Computed values

- Ca2SiS4 (Pnma): HSE06 theoretical minimum direct energy gap 4.25 eV, theoretical band gap including spin-orbit coupling 4.25 eV
- LiCoAlF6 (P42nm): HSE06 theoretical minimum direct energy gap 5.29 eV
- monoclinic YSbO<sub>4</sub> (P2<sub>1</sub>/c): HSE06 theoretical minimum direct energy gap 4.46 eV, theoretical band gap including spin-orbit coupling 4.36 eV, theoretical SOC-corrected minimum direct gap 4.46 eV
- Ba₂PrGaS₅ (barium praseodymium gallium sulfide) (Ima2): HSE06 (remark: 4f levels left out) theoretical minimum direct energy gap 2.82 eV, theoretical band gap including spin-orbit coupling 2.81 eV
- rhombohedral Ba<sub>3</sub>W<sub>2</sub>O<sub>9</sub> (R-3c): HSE06 theoretical minimum direct energy gap 5.08 eV, theoretical band gap including spin-orbit coupling 4.98 eV, theoretical SOC-corrected minimum direct gap 5.03 eV
- tetragonal Ba<sub>3</sub>ZrS<sub>5</sub> (I4/mcm): r²SCAN+rVV10 theoretical minimum direct energy gap 1.83 eV
- orthorhombic CsErZnTe<sub>3</sub> (Cmcm), geometry: r2SCAN-rVV10: r²SCAN0 (remark: 4f levels left out) theoretical minimum direct energy gap 3.00 eV [measured: band gap = 2.12 eV (approximate value)]
- α-KHF<sub>2</sub>: HSE06+D3 theoretical minimum direct energy gap 9.43 eV